Computed values

Task: estimate the r²SCAN result for strontium gold phosphide (SrAuP) (space group #194).
Answer: lowest zone-center optical phonon frequency (negative if imaginary) 57.49 cm⁻¹